Calculated properties

r2SCAN gives Co2In2Ga (#71) an electronic density of states at the Fermi level N(EF) of 0.34 per eV per atom. r2SCAN gives Ca8Ga2Al (#12) an electronic density of states at the Fermi level N(EF) of 0.28 per eV per atom.